First-principles data

HSE gives Cd4SnSe5 (space group I4/mmm) a unit cell volume of 475.4 Å³ and a number of formula units Z of 2.
LDA gives Li2BrI (space group P4/mmm) a unit cell volume of 87.47 Å³, a number of atoms in the cell of 4 and a volume per atom of 21.87 Å³.
r²SCAN predicts that CaIrRh (space group Imma) has a unit cell volume of 212.1 Å³ and a number of formula units Z of 4.
GGA-PBE gives BiAlO2Te (space group I4mm) a unit cell volume of 193.7 Å³ and a number of atoms in the cell of 10.
revPBE+D3 gives L12 PdAu3 a unit cell volume of 65.00 Å³, a number of atoms in the cell of 4 and a volume per atom of 16.25 Å³.
PET-MAD-S 1.6 (machine-learned potential) predicts that MoRu4Al3 (space group Fmmm) has a unit cell volume of 437.6 Å³ and a number of atoms in the cell of 32.
r2SCAN+D4 gives NaGe3P3 (space group Pmc21) a unit cell volume (14 atoms) of 312.8 Å³ and a volume per atom of 22.34 Å³.
PET-OMAD-S (machine-learned potential) predicts that Ti2HgN2 (space group P4mm) has a unit cell volume (5 atoms) of 79.36 Å³.
HSE gives BaNiSn2 (space group R-3m) a unit cell volume (hexagonal axes) of 325.1 Å³ and a number of atoms in the cell of 12.
EAM (force field) predicts that AuAg4 (space group R-3m) has a unit cell volume (hexagonal axes) of 254.5 Å³ and a number of formula units Z of 3.
EAM (force field) predicts that Fe5Co4Ni (space group P4/mmm) has a unit cell volume of 114.0 Å³ and a number of formula units Z of 1.
GGA-PBEsol predicts that CdGa4As4Se (space group Cm) (remark: doubtful: it relaxed to a cell whose proportions differ from the given one's by over 8%) has a unit cell volume of 473.0 Å³ and a number of atoms in the cell of 20.
r2SCAN+rVV10 gives C8H6CrO3 (space group P21/c) a unit cell volume of 756.0 Å³, a number of atoms in the cell of 72 and a volume per atom of 10.50 Å³.
optB86b-vdW predicts that AgCNS (space group C2/c) (remark: doubtful: it relaxed to a cell whose proportions differ from the given one's by over 8%) has a unit cell volume of 552.6 Å³, a number of atoms in the cell of 32 and a volume per atom of 17.27 Å³.
GGA-PBEsol gives RuCu5 (space group R32) a unit cell volume (hexagonal axes, Z = 3) of 212.7 Å³.
r²SCAN gives ScPtPd2 (space group P4/mmm) a unit cell volume of 62.81 Å³ and a number of formula units Z of 1.
TM gives K2ZrRuO6 (space group Fm-3m) a unit cell volume of 516.1 Å³ and a number of formula units Z of 4.
r²SCAN predicts that berthierite (FeSb2S4) (space group Pnma) has a unit cell volume of 625.8 Å³, a number of formula units Z of 4 and a volume per atom of 22.35 Å³.
vdW-DF-cx gives CoRuNi (space group P3m1) a unit cell volume (3 atoms) of 35.09 Å³ and a volume per atom of 11.70 Å³.
r2SCAN+rVV10 predicts that InAlTe2 (space group I4cm) has a unit cell volume (16 atoms) of 489.3 Å³.
r²SCAN gives Cs3Cl2I (space group P-3m1) a unit cell volume (6 atoms) of 286.6 Å³.
WC gives ScNiP (space group F-43m) a unit cell volume (12 atoms) of 177.7 Å³ and a volume per atom of 14.81 Å³.
r2SCAN+rVV10 predicts that B2NP (space group Cm) has a unit cell volume of 77.19 Å³, a number of atoms in the cell of 8 and a volume per atom of 9.649 Å³.
r²SCAN gives CsCuC2 (space group P4/mmm) a unit cell volume (Z = 1) of 112.9 Å³ and a volume per atom of 28.23 Å³.
r²SCAN gives Sr2IrPtGa4 (space group Amm2) a unit cell volume (Z = 2) of 345.4 Å³.
HISS gives CaLa2SnN (space group P4/mmm) a unit cell volume (Z = 1) of 127.8 Å³.
r2SCAN+rVV10 predicts that Na2W4O13 (space group Cm) has a unit cell volume (Z = 2) of 517.9 Å³.
r²SCAN predicts that MgRuO4 (space group P2/c) has a unit cell volume (12 atoms) of 127.5 Å³.
r²SCAN gives Ca6Si2NF (space group Fm-3m) a unit cell volume of 868.7 Å³, a number of atoms in the cell of 40 and a volume per atom of 21.72 Å³.
r2SCAN+rVV10 predicts that RbNaVTe3 (space group Cmcm) has a unit cell volume of 872.6 Å³ and a number of formula units Z of 4.
GGA-PBEsol predicts that Hf (space group Fm-3m) has a unit cell volume (4 atoms) of 85.95 Å³.
PET-OMat-S (machine-learned potential) gives Ge3Si3N8 (space group P-6) a unit cell volume of 162.5 Å³ and a number of formula units Z of 1.